DFT results

WPdSrO6(11-22) surface (P312, no. 149), O-terminated, with 2 O beneath
functional: DFT (r2SCAN)
vertical relaxation of surface oxygen (negative towards the centre of the slab): -0.23 angstrom

SrAsH (P21/m, no. 11)
functional: PET-OMat-S (machine-learned potential)
softest optical mode frequency at q = 0 (negative if unstable): 56.61 1/cm

Ta3Hf2Si4(100) surface (P21/c, no. 14), 12.8 Å film
functional: HISS
calculated band gap E_g: 0.00 eV

Na2MnF6 (P-31m), spins alternating (10-10) planes
functional: DFT (LDA)
total magnetic moment per atom: 0.00 Bohr magnetons per atom

Ba3GeSe4 (Pmn21, no. 31)
functional: r2SCAN+rVV10
ρ: 4.86 g/cm^3

Al4SrO7 (C2/c, no. 15)
functional: DFT-PBEsol
static dielectric constant ε_0: 8.3

Tc2TiSe (P4/nmm, no. 129)
functional: DFT (r2SCAN)
average volume per atom: 16.9 Å^3/atom

Ga4AuAg (P4/mmm, no. 123)
functional: hybrid DFT (HSE06)
calculated band gap E_g: 0.00 eV

melilite-type ZnSr2Si2O7, lanthanum substituting for strontium, in the growth that favours it most
functional: r2SCAN with HSE06 band edges
remark: further charges may be stable
formation energy in the +1 charge state with the Fermi level at the valence band maximum: -3.34 eV

Nb6O13 (C2/m, no. 12)
functional: DFT (r2SCAN)
elastic constant C46: -3.7 GPa

AlZn3Pd4 (I4/mmm, no. 139)
functional: N12
average volume per atom: 14.0 Å^3/atom

sodalite-type Al6Cd4O12S, n-type carriers
functional: r2SCAN + spin-orbit coupling
thermoelectric power (TEP) at 600 K with doping of 1e+18 per cubic centimetre: -465 μV K⁻¹
thermoelectric power (TEP) at 600 K with doping of 1e+19 per cubic centimetre: -271 μV K⁻¹
thermoelectric power (TEP) at 600 K with doping of 1e+20 per cubic centimetre: -105 μV K⁻¹

KAg2NiCl8 (P-1)
functional: r2SCAN+U+rVV10
minimum Ag–Cl interatomic distance: 2.35 angstrom
minimum Ni–Cl interatomic distance: 2.37 angstrom
minimum K–Cl interatomic distance: 3.10 angstrom

CdRhZr4 (P4/mmm, no. 123)
functional: DFT (r2SCAN)
average volume per atom: 20.9 Å^3/atom

Zr3TaO3NS4 (C2/m)
functional: hybrid DFT (HSE06)
calculated smallest direct band-gap energy E_g,dir: 1.58 eV
calculated band gap with SOC: 1.53 eV

C6H12N2O5 (C2/c, no. 15)
functional: hybrid DFT (HSE06)
calculated band gap E_g: 7.20 eV

Ir2Ca2Si (C2/c, no. 15)
functional: DFT (r2SCAN)
calculated band gap with SOC: 0.00 eV

K2Mg3F8 (C2/m)
functional: DFT (r2SCAN)
avg. Bader charge (K): 0.90 e
avg. Bader charge (Mg): 1.79 e
avg. Bader charge (F): -0.90 e

chalcopyrite GaCuTe2 (I-42d, no. 122)
functional: hybrid DFT (HSE06)
HSE06 Fermi surface complexity factor for electrons: 1
HSE06 conduction-band effective mass in the light-mass direction: 0.13 m_e
HSE06 conduction-band effective mass in the heavy-mass direction: 0.14 m_e
min[E_CB2(k) − E_CB1(k)] for k near the CBM (HSE06): 0.10 eV
assured Fermi surface complexity factor for electrons from HSE06: 0.9
assured DOS mass m_d* for electrons from HSE06: 0.10 m_e

MgCrVP2O8F2 (P1, no. 1)
functional: r2SCAN+U
mean Bader basin volume V_Bader of Mg: 5.1 Å3
mean Bader basin volume V_Bader of Cr: 7.6 Å3
mean Bader basin volume V_Bader of V: 7.9 Å3
mean Bader basin volume V_Bader of P: 2.8 Å3
mean Bader basin volume V_Bader of O: 15.2 Å3
mean Bader basin volume V_Bader of F: 13.1 Å3

Mo3As (Pm-3n, no. 223)
functional: rSCAN
remark: doubtful: it includes the strain energy of another functional's geometry
ΔE_f: -0.03 eV atom⁻¹

Tl2SiSe2S (C2/m, no. 12)
functional: r2SCAN+rVV10 shifted to the HSE06 gap
long-wavelength refractive index: 2.74
optical dielectric constant: 7.49
refractive index at 589 nm: 3.10
long-wavelength birefringence: 0.206
optical anisotropy Δn (589 nm): 0.322
threshold energy for direct absorption of 1 per micrometer: 2.29 eV

V2ZnK2O7 (P42/mnm, no. 136), temperature: 300
functional: Boltzmann equation in PET-MAD, on a structure that the potential relaxed and DFT didn't
MLIP-predicted mean relative line width of the phonon modes at 300 K from the Peierls-Boltzmann equation: 11.53 %

Tl2NiHfO6 (R3)
functional: r2SCAN+U
E above hull: 79 meV atom⁻¹
ρ: 9.84 g/cm^3
formation energy with SOC: -1.755 eV atom⁻¹